Calculated properties

| formula | space group | system | functional | remark | result |
|---|---|---|---|---|---|
| ordered SnSe$_{0.5}$Te$_{0.5}$ | - | nanosheet, strained -1% along both in-plane axes | HSE12s | - | electron affinity χ 3.30 eV |
| SnPo | F$\bar{4}$3m, no. 216 | (110) surface, slab thickness = 10.2 Å | HSE06 | - | surface electron affinity χ 4.09 eV |
| ordered Mg$_{0.2}$Cd$_{0.8}$Se | Cm, no. 8 | (010) surface, slab thickness = 8.6 Å | PBEsol | - | surface electron affinity χ 4.24 eV |
| HfCuTlS$_3$ | Cmcm, no. 63 | (110) surface, slab thickness = 10.6 Å | r²SCAN | - | surface electron affinity χ 3.78 eV |
| MgBaF$_4$ | Cmc2$_1$, no. 36 | (010) surface, top layer F, then F and Ba, from the bulk band edges | r²SCAN | - | surface electron affinity χ 0.81 eV |
| Ga$_2$CuAuO$_4$ | P$\bar{6}$m2, no. 187 | (11$\bar{2}$0) surface, slab thickness = 6.0 Å | PBEsol | - | surface electron affinity χ 4.48 eV |
| weberite-type TaLa$_3$O$_7$ | Cmcm, no. 63 | (110) surface, top layer half a layer of O, then 2 O and La, from the bulk band edges | r²SCAN | - | surface electron affinity χ 1.66 eV |
| BaMg2Sb2 | P-3m1 | (0001) surface, ending in half a plane of Ba over Sb, from the bulk band edges | HSE06 | The ionisation energy lies outside the usual range, so it may be wrong | surface electron affinity χ 0.42 eV |
| BiRuPb$_2$O$_6$ | P2$_1$/c, no. 14 | (001) surface, slab thickness = 8.3 Å | HSE06 | not the ground state | surface electron affinity χ 3.54 eV |
| Al$_2$CaGe$_2$O$_8$ | P$\bar{3}$, no. 147 | (10$\bar{1}$0) surface, top layer half a layer of CaO$_2$, then AlGeO, from the bulk band edges | HSE06 | - | surface electron affinity χ 2.40 eV |
| Cu2HgSiSe4 | I-42m | (101) surface, ending in half a plane of Hg over Se, from the bulk band edges | r²SCAN | - | surface electron affinity χ 4.63 eV |
| Y$_2$CI$_2$ | - | nanosheet | HSE06 | - | electron affinity χ 4.40 eV |
| CoCaN$_3$ | C2/m, no. 12 | (001) surface, top layer N, then N, from the bulk band edges | HSE06 | - | surface electron affinity χ 3.19 eV |
| PtSnSe$_4$ | - | nanosheet | PBEsol | - | electron affinity χ 4.66 eV |
| Rb2Li2GeO4 | P-1 | (010) surface, ending in Li over Rb, O and O, from the bulk band edges | HSE06 | - | surface electron affinity χ -1.49 eV |
| Bi$_3$O$_2$S$_3$ | I4/mmm, no. 139 | (118) surface, top layer S, then Bi, Bi and O$_2$S$_2$, from the bulk band edges | r²SCAN+rVV10 | - | surface electron affinity χ 4.05 eV |